First-principles data

r2SCAN+rVV10 gives La5Si2Bi2 (Cmce) a nearest neighbours (Si–Si) of 2.54 Å, a nearest neighbours (La–Si) of 3.19 Å and a nearest neighbours (La–Bi) of 3.33 Å.
r2SCAN predicts that MnNi6Rh (P4/mmm) has a nearest neighbours (Mn–Ni) of 2.52 Å, a nearest neighbours (Ni–Ni) of 2.52 Å and a nearest neighbours (Ni–Rh) of 2.52 Å.